| Formula | Symmetry | Method | Result |
|---|---|---|---|
| AlAs₄Ga₂In₂P | Cm | PET-OMat-S (machine-learned potential) | volume of the conventional unit cell (20 atoms) 505.6 Å³ |
| Au₆Cu₅Pd | Cmmm | r2SCAN | cell volume V (Z = 2) 356.2 Å³; volume per atom 14.84 Å³ |